formula; space group; measured; functional; remark; result
monoclinic Ce2ICl5; #6; -; r2SCAN+U; -; "distance to the convex hull 21 meV atom⁻¹; mass density 4.26 g/cm3"
triclinic C10H12CdN4O4; #2; -; r2SCAN+rVV10; -; "distance to the convex hull 179 meV atom⁻¹; cohesive energy of the solid 4.76 eV atom⁻¹; mass density 1.93 g/cm3"
triclinic CuCdCl4·4H2O; #2; -; r2SCAN+rVV10; -; "distance to the convex hull 0.0 meV atom⁻¹; cohesive energy of the solid 3.36 eV atom⁻¹; mass density 2.93 g/cm3"
minrecordite CaZn(CO3)2; -; density 3.44 g/cm³ (minrecordite); r2SCAN meta-GGA; -; "distance to the convex hull 1 meV atom⁻¹; cohesive energy of the solid 5.59 eV atom⁻¹; mass density 3.50 g/cm3"
monoclinic Cs3Rb3Zn2O5; #8; -; r2SCAN meta-GGA; -; "distance to the convex hull 14 meV atom⁻¹; cohesive energy of the solid 3.01 eV atom⁻¹; mass density 4.64 g/cm3"
tetragonal Rb2AgZnF6; #139; -; r2SCAN meta-GGA; -; "distance to the convex hull 11 meV atom⁻¹; cohesive energy of the solid 3.54 eV atom⁻¹; mass density 4.93 g/cm3"
tetragonal CrMoO4F; #129; -; r2SCAN+U; -; "distance to the convex hull 21 meV atom⁻¹; mass density 4.18 g/cm3"
orthorhombic Rb2NiFeS4; #70; -; r2SCAN+rVV10; -; "distance to the convex hull 54 meV atom⁻¹; cohesive energy of the solid 3.88 eV atom⁻¹; mass density 3.37 g/cm3"
monoclinic Ba4Bi2S; #12; -; r2SCAN+rVV10; -; "distance to the convex hull 93 meV atom⁻¹; cohesive energy of the solid 3.89 eV atom⁻¹; mass density 5.88 g/cm3; formation enthalpy with spin-orbit coupling -1.439 eV atom⁻¹"
orthorhombic YTaCo2Sb2; #31; -; r2SCAN meta-GGA; -; "distance to the convex hull 86 meV atom⁻¹; cohesive energy of the solid 4.98 eV atom⁻¹; mass density 9.20 g/cm3; formation enthalpy with spin-orbit coupling -0.536 eV atom⁻¹"
monoclinic TaSbO5; #15; -; r2SCAN meta-GGA; -; "distance to the convex hull 13 meV atom⁻¹; cohesive energy of the solid 5.79 eV atom⁻¹; mass density 7.46 g/cm3; formation enthalpy with spin-orbit coupling -2.249 eV atom⁻¹"
BaPoS3; Pnma; -; r2SCAN+rVV10; -; "distance to the convex hull 0.0 meV atom⁻¹; cohesive energy of the solid 3.86 eV atom⁻¹; mass density 5.17 g/cm3; formation enthalpy with spin-orbit coupling -1.010 eV atom⁻¹"
C9H10NO9Tb; P-1; -; r2SCAN+rVV10; 4f levels left out; "distance to the convex hull 116 meV atom⁻¹; mass density 2.45 g/cm3"
monoclinic Li2Dy2ZrS6; #12; -; r2SCAN meta-GGA; 4f levels left out; "distance to the convex hull 17 meV atom⁻¹; mass density 4.34 g/cm3"
NbMoBr6Cl4; P1; -; r2SCAN+U+rVV10; -; "distance to the convex hull 77 meV atom⁻¹; mass density 3.94 g/cm3"
Sr; Fm-3m; cohesive energy 39.7 kcal/mol (heat of sublimation), density 2.63 g/cm³ (fcc, 293 K); r2SCAN meta-GGA; -; "distance to the convex hull 0.0 meV atom⁻¹; cohesive energy of the solid 1.80 eV atom⁻¹; mass density 2.54 g/cm3"
rhombohedral Ca4N2HBr; #166; -; r2SCAN meta-GGA; -; "distance to the convex hull 7 meV atom⁻¹; cohesive energy of the solid 3.99 eV atom⁻¹; mass density 3.08 g/cm3"
K2Ac2Hf3O10; I4/mmm; -; r2SCAN meta-GGA; -; "distance to the convex hull 0.0 meV atom⁻¹; cohesive energy of the solid 6.76 eV atom⁻¹; mass density 7.82 g/cm3; formation enthalpy with spin-orbit coupling -3.446 eV atom⁻¹"
rhombohedral Mg2CoNpO6; #146; -; r2SCAN+U; -; "distance to the convex hull 60 meV atom⁻¹; mass density 6.41 g/cm3"
trigonal Rb3Ag2MgF9; #164; -; r2SCAN meta-GGA; -; "distance to the convex hull 17 meV atom⁻¹; cohesive energy of the solid 3.71 eV atom⁻¹; mass density 4.80 g/cm3"
orthorhombic Cs2CdSiSe4; #70; -; r2SCAN+rVV10; -; "distance to the convex hull 27 meV atom⁻¹; cohesive energy of the solid 3.36 eV atom⁻¹; mass density 4.34 g/cm3"
orthorhombic Fr2Li3GaO4; #72; -; r2SCAN meta-GGA; -; "distance to the convex hull 0.0 meV atom⁻¹; mass density 6.40 g/cm3; formation enthalpy with spin-orbit coupling -1.859 eV atom⁻¹"
CsCoSbCl6; P312; -; r2SCAN+U+rVV10; -; "distance to the convex hull 72 meV atom⁻¹; mass density 2.97 g/cm3; formation enthalpy with spin-orbit coupling -1.280 eV atom⁻¹"
rhombohedral Sn3(PO4)F3; #146; -; r2SCAN meta-GGA; -; "distance to the convex hull 0.0 meV atom⁻¹; cohesive energy of the solid 4.64 eV atom⁻¹; mass density 4.41 g/cm3; formation enthalpy with spin-orbit coupling -2.161 eV atom⁻¹"
Rb3PbZn2F9; P-3m1; -; r2SCAN meta-GGA; -; "distance to the convex hull 22 meV atom⁻¹; cohesive energy of the solid 3.82 eV atom⁻¹; mass density 5.25 g/cm3; formation enthalpy with spin-orbit coupling -2.737 eV atom⁻¹"
monoclinic In6I3BrCl2; #12; -; r2SCAN+rVV10; -; "distance to the convex hull 51 meV atom⁻¹; cohesive energy of the solid 2.70 eV atom⁻¹; mass density 4.96 g/cm3; formation enthalpy with spin-orbit coupling -0.659 eV atom⁻¹"
MgPTe3; R-3; -; r2SCAN+rVV10; -; "distance to the convex hull 47 meV atom⁻¹; cohesive energy of the solid 2.96 eV atom⁻¹; mass density 4.85 g/cm3; formation enthalpy with spin-orbit coupling -0.378 eV atom⁻¹"
double perovskite Ba2CoMoO6; -; -; r2SCAN+U; -; "distance to the convex hull 0.0 meV atom⁻¹; mass density 6.56 g/cm3"
orthorhombic LuFeH5; #63; -; r2SCAN meta-GGA; -; "distance to the convex hull 0.0 meV atom⁻¹; cohesive energy of the solid 3.36 eV atom⁻¹; mass density 7.64 g/cm3"
monoclinic NaBaCoF6; #14; -; r2SCAN+U; -; "distance to the convex hull 4 meV atom⁻¹; mass density 4.15 g/cm3"
orthorhombic Fr3InAs2; #72; -; r2SCAN+rVV10; -; "distance to the convex hull 4 meV atom⁻¹; mass density 6.21 g/cm3; formation enthalpy with spin-orbit coupling -0.564 eV atom⁻¹"
monoclinic ZnVO3F; #11; -; r2SCAN meta-GGA; -; "distance to the convex hull 16 meV atom⁻¹; cohesive energy of the solid 4.97 eV atom⁻¹; mass density 4.66 g/cm3"